Simulation summary

La<sub>6</sub>P<sub>2</sub>TeSe<sub>3</sub> (No. 12); r2SCAN+rVV10; unscreened intraband plasma energy 3.04 eV; minimum Drude plasma frequency over polarization directions 2.61 eV; lowest plasmon frequency 1.69 eV; transparency bandwidth above the plasmon resonance 0.00 eV; solar absorptivity of the opaque material 55 %; visible light transmittance of a 10 nm film 78 %
Ba3LaAl8 (R3m); r²SCAN; unscreened intraband plasma energy 4.09 eV; minimum Drude plasma frequency over polarization directions 3.81 eV; lowest plasmon frequency 11.50 eV; Q<sub>LSP</sub> (−ε′/ε″) at 633 nm 0.33; solar absorptivity of the opaque material 36 %; visible light transmittance of a 10 nm film 22 %
Mg2Ir5GaSi2 (P4/mbm); r²SCAN; unscreened intraband plasma energy 4.19 eV; minimum Drude plasma frequency over polarization directions 2.83 eV; lowest plasmon frequency 20.64 eV; Q<sub>LSP</sub> (−ε′/ε″) at 633 nm 0.11; solar absorptivity of the opaque material 42 %
Nb2RhS6 (C2/m); r2SCAN+rVV10; unscreened intraband plasma energy 2.38 eV; minimum Drude plasma frequency over polarization directions 0.37 eV; lowest plasmon frequency 8.34 eV; solar absorptivity of the opaque material 64 %; visible light transmittance of a 10 nm film 41 %; spectral width of the indefinite-permittivity range 0.22 eV
FeRh<sub>3</sub>Ga<sub>2</sub> (No. 123); r²SCAN; unscreened intraband plasma energy 4.29 eV; minimum Drude plasma frequency over polarization directions 3.75 eV; lowest plasmon frequency 19.24 eV; solar absorptivity of the opaque material 47 %; visible light transmittance of a 10 nm film 19 %; spectral width of the indefinite-permittivity range 0.00 eV
SrMgPt<sub>2</sub>Al<sub>2</sub> (No. 164); r²SCAN; unscreened intraband plasma energy 5.79 eV; minimum Drude plasma frequency over polarization directions 2.86 eV; lowest plasmon frequency 2.72 eV; transparency bandwidth above the plasmon resonance 0.00 eV; Q<sub>LSP</sub> (−ε′/ε″) at 633 nm 0.28; solar absorptivity of the opaque material 35 %
HoIrGe (No. 62); r²SCAN; unscreened intraband plasma energy 2.71 eV; minimum Drude plasma frequency over polarization directions 2.22 eV; lowest plasmon frequency 17.65 eV; solar absorptivity of the opaque material 53 %; visible light transmittance of a 10 nm film 31 %; spectral width of the indefinite-permittivity range 0.00 eV
Sc<sub>2</sub>InSi (No. 38); r²SCAN; unscreened intraband plasma energy 3.55 eV; minimum Drude plasma frequency over polarization directions 2.38 eV; lowest plasmon frequency 13.96 eV; solar absorptivity of the opaque material 51 %; visible light transmittance of a 10 nm film 28 %; spectral width of the indefinite-permittivity range 0.00 eV
SrCuZnAl (No. 160); r²SCAN; unscreened intraband plasma energy 5.29 eV; minimum Drude plasma frequency over polarization directions 3.23 eV; lowest plasmon frequency 11.18 eV; Q<sub>LSP</sub> (−ε′/ε″) at 633 nm 0.69; solar absorptivity of the opaque material 38 %; visible light transmittance of a 10 nm film 42 %
Ir<sub>2</sub>NiGa (No. 225); r²SCAN; unscreened intraband plasma energy 5.21 eV; lowest plasmon frequency 20.62 eV; solar absorptivity of the opaque material 42 %; visible light transmittance of a 10 nm film 16 %; average interband contribution to Im(ε) in the 800–2500 nm range 18
ordered Ta<sub>0.5</sub>Nb<sub>0.5</sub>Mo<sub>2</sub> (No. 65); r²SCAN; unscreened intraband plasma energy 6.97 eV; minimum Drude plasma frequency over polarization directions 6.55 eV; lowest plasmon frequency 11.00 eV; Q<sub>LSP</sub> (−ε′/ε″) at 633 nm 0.01; solar absorptivity of the opaque material 35 %; visible light transmittance of a 10 nm film 17 %
Nb<sub>2</sub>BS MAX phase; r²SCAN; unscreened intraband plasma energy 4.95 eV; minimum Drude plasma frequency over polarization directions 4.22 eV; lowest plasmon frequency 22.43 eV; solar absorptivity of the opaque material 44 %; visible light transmittance of a 10 nm film 33 %; spectral width of the indefinite-permittivity range 0.00 eV
Ca<sub>3</sub>NiIn<sub>3</sub>Ge<sub>2</sub> (No. 189); r²SCAN; unscreened intraband plasma energy 3.16 eV; minimum Drude plasma frequency over polarization directions 3.00 eV; lowest plasmon frequency 12.84 eV; solar absorptivity of the opaque material 45 %; visible light transmittance of a 10 nm film 20 %; spectral width of the indefinite-permittivity range 0.00 eV
Mg<sub>3</sub>AgZn<sub>2</sub> (No. 65); r²SCAN; unscreened intraband plasma energy 7.81 eV; minimum Drude plasma frequency over polarization directions 7.70 eV; lowest plasmon frequency 10.89 eV; Q<sub>LSP</sub> (−ε′/ε″) at 633 nm 2.2; solar absorptivity of the opaque material 15 %; visible light transmittance of a 10 nm film 21 %
YAuGa<sub>3</sub> (No. 107); r²SCAN; unscreened intraband plasma energy 4.25 eV; minimum Drude plasma frequency over polarization directions 2.64 eV; lowest plasmon frequency 13.82 eV; Q<sub>LSP</sub> (−ε′/ε″) at 633 nm 0.09; solar absorptivity of the opaque material 39 %; visible light transmittance of a 10 nm film 15 %
Cr2Ir (Fd-3m); r²SCAN; unscreened intraband plasma energy 4.52 eV; lowest plasmon frequency 12.93 eV; solar absorptivity of the opaque material 32 %; visible light transmittance of a 10 nm film 8 %; average interband contribution to Im(ε) in the 800–2500 nm range 71